Computed values

The 151Eu Mössbauer spectrum of tetragonal Eu5Ge3 (space group I4/mcm, no. 140) was studied in r2SCAN, where its average isomer shift relative to EuF3 equals -7.2 mm/s.